DFT results

Crystal  Symmetry  System  Theory  Remark  Result
Ba2SrAs4  Fdd2  Te on As's site, site 16b at 0.09 0.33 1.0  HSE  -  ε(1+/0) − E_v 0.58 eV; E_c − ε(1+/0) 0.59 eV; ε(0/1-) − E_v 0.82 eV; E_c − ε(0/1-) 0.36 eV
rhombohedral Ti₃N  R-3c  -  r²SCAN  -  ΔE_f -1.1 eV/atom
rhombohedral Y₈Ge₃SeS₄  R-3m  -  r²SCAN  -  plasma frequency ω_p 3.63 eV; square root of the mean-square Fermi velocity 7.34 ×10⁵ m/s; ρλ 27.4 ×10⁻¹⁶ Ω m²; minimum plasma frequency 3.63 eV; largest principal plasma frequency 3.65 eV; ρ_0λ along the best axis 27.3 ×10⁻¹⁶ Ω m²
CaYMg14  P-6m2  -  r²SCAN  -  D(E_F) 0.46 per eV per atom
NiNbAl2  P4/mmm  -  PET-OMat-S (machine-learned potential)  -  minimum optical phonon frequency ω_min at the Γ point (imaginary modes negative) 116.9 cm^-1
orthorhombic Ga₄Mg₄Sr₃  Immm  -  r²SCAN  -  unscreened free-electron (Drude) plasma energy 4.04 eV; lowest of the three principal unscreened plasma energies 2.32 eV; first (lowest) plasmon energy 11.33 eV; plasmonic quality factor −ε_1/ε_2 at 633 nm 0.46; absorptance averaged over the solar spectrum in the opaque limit 39 %; daylight transmittance of a 10 nm film 37 %
Mg2AgInSe4  I-42m  at 3 GPa  GGA-PBEsol  without LO-TO splitting  highest optical phonon frequency at Γ 305 cm^-1
hexagonal CuNiSr₂Sb₂  P-6m2  Al_Ni defect, 1 in 4  SevenNet-l3i5 (machine-learned potential)  -  substitution energy -0.2 eV
hexagonal Co₅Gd  P6/mmm  -  r²SCAN  -  ΔE_f -0.1 eV/atom
monoclinic InMnAgTe₃  Cm  -  r2SCAN+rVV10 and PBEsol+U  signs depend on the cell's orientation  piezoelectric polarisation per unit strain, e11 -0.09 C/m²; piezoelectric polarisation per unit strain, e12 0.00 C/m²; piezoelectric polarisation per unit strain, e13 0.02 C/m²; piezoelectric polarisation per unit strain, e15 0.06 C/m²; piezoelectric polarisation per unit strain, e24 -0.02 C/m²; piezoelectric polarisation per unit strain, e26 0.01 C/m²
rhombohedral Zn₃RhMg₂  R-3m  -  r²SCAN  -  ΔE_f -0.4 eV/atom
orthorhombic SnAuScS₃  Cmcm  on the lattice of YAuSnS3  HSE  -  calculated E_gap 1.4 eV
orthorhombic FeK₅O₄  Pbca  -  r2SCAN+U shifted to the HSE06 gap  -  a-axis refractive index at 589 nm 1.75; b-axis refractive index at 589 nm 1.74; RI at 589 nm (along c) 1.76
H₃₅Si₃₀N₂₅O₁₀ glass (ρ = 2.206 g/cm³)  -  -  r2SCAN+rVV10  a learned potential made the glass; this method failed its lab check; its conductivities tend to be low  Allen-Feldman thermal conductivity at room temperature 0.712 W/mK; thermal diffusivity D at room temperature 0.378 mm²/s
tetragonal CdCsP  P4/nmm  -  r²SCAN  -  average electron effective mass 0.27 m_e
tetragonal Zn₂Na₂O₃  P4₃2₁2  -  r²SCAN  -  absolute value of eQV_zz/h at the zinc nucleus 19.0 MHz; max. NQR freq. (Zn) 5.21 MHz
RuCoPt2Al6  P3m1  -  GGA-PBEsol  -  calculated E_gap 0.0 eV
monoclinic Dy₃SbO₃  C2/m  -  r²SCAN  -  mean net atomic charge of Dy from Bader analysis 2.01 e; mean net atomic charge of Sb from Bader analysis -1.71 e; mean net atomic charge of O from Bader analysis -1.44 e
orthorhombic AlFeSc  Amm2  -  r²SCAN  -  calculated E_gap 0.0 eV
orthorhombic Sc₃CO₂  Immm  -  r²SCAN  -  carbon electric field gradient (V_zz) 0.43 ×10²¹ V/m²; EFG asymmetry parameter η at the C site 0.83; oxygen electric field gradient (V_zz) 0.54 ×10²¹ V/m²; EFG asymmetry parameter η at the O site 0.72; absolute value of eQV_zz/h at the oxygen nucleus 0.336 MHz; max. NQR freq. (O) 0.093 MHz
Ca4Ir8As7  P21/m  -  r²SCAN  -  calculated E_gap with SO coupling 0.00 eV
tetragonal Zn₄Ni₁₅Mn  P4/mmm  -  r²SCAN  -  volume per atom 11 Å³ per atom
SiO₂-CaO glass (molar ratio 57:43)  -  -  r2SCAN+rVV10  a learned potential made the glass  density (d) 2.694 g/cm^3; E-modulus 65.406 GPa; average cation coordination number 4.879; average bond distance 2.028 angstrom; formation energy -3.169 eV/atom
Hf2AuZn16  R3m  -  r²SCAN  -  NN Zn–Zn separation 2.45 angstrom; closest Au–Zn contact distance 2.66 angstrom; closest Hf–Zn contact distance 2.94 angstrom; closest Hf–Au contact distance 3.00 angstrom
CoPt(100) (P4/mmm)/Sc₂S₃(001) (Fddd) stack  -  -  r2SCAN+rVV10  -  closest atomic contact across the interface 2.40 angstrom; interface dipole potential 0.20 eV
Pt2As  P-62m  -  r²SCAN  -  net spin moment 0.0 Bohr magnetons per atom
hexagonal Co₂₁Nd₅B₄  P6/mmm  -  r²SCAN  -  mean net atomic charge of Nd from Bader analysis 1.45 e; mean net atomic charge of Co from Bader analysis -0.25 e; mean net atomic charge of B from Bader analysis -0.52 e
tetragonal Pt₆ZrY  P4/mmm  -  r²SCAN  -  bulk modulus 210 GPa
rhombohedral Zr₅Hf₂C₃N₄  R3m  at 4 GPa  r²SCAN  -  ΔV/V -1.524 %
tetragonal Al₄RhRu₃  P4/mmm  -  GGA-PBEsol  -  c33 353.9 GPa; c44 128.7 GPa; ν (Hill average) 0.276; v_L (polycrystal) 6.774 km/s; S-wave velocity of the polycrystalline material 3.770 km/s; Θ_D (elastic) 529.5 K
half-Heusler BiNiLu  F-43m  -  HSE  -  calculated E_gap 0.2 eV
monoclinic Pt₂Sn₂SSe₇  Cm  two-dimensional (2D) nanosheet, 2 layers  rVV10  -  cleaving energy 0.5 J/m^2